At the r²SCAN level, ZrSrTeO6 [P312] shows a volume of the conventional unit cell of 133.8 Å³ and a number of atoms in the cell of 9.
At the r²SCAN+rVV10 level, Sc3La3As2S [Cm] shows a cell volume of 459.2 Å³ and a number of formula units Z of 2.
According to LAK, the strontium hafnium selenide SrHfSe3 [Pm-3m] has a unit cell volume (Z = 1) of 143.4 Å³.
At the rigid-ion Morse (force field) level, ZrSi3O8 [P2/m] shows a volume of the unit cell (12 atoms) of 113.0 Å³ and a volume per atom of 9.416 Å³.
At the r²SCAN+rVV10 level, BiGeTe3 [Cmc2_1] shows a unit-cell volume (Z = 8) of 1368 Å³ and a volume per atom of 34.21 Å³.
At the PET-MAD-S 1.6 (machine-learned potential) level, BaCuGa2 intermetallic [Cmcm] shows a volume of the conventional unit cell of 364.7 Å³, a number of formula units Z of 4 and a volume per atom of 22.80 Å³.
At the r²SCAN level, the titanium aluminum silicide Ti4Al3Si [Pmma] shows a unit cell volume of 248.6 Å³ and a number of formula units Z of 2.
At the r²SCAN+SOC level, NbHf3CN3 [Pmmm] shows a unit-cell volume of 92.72 Å³ and a number of atoms in the cell of 8.